With r2SCAN+U, we obtain for CaZnVF6 in P-31c a mn* parallel to the (001) plane of 0.57 m₀ and a me*[001] of 0.61 m₀.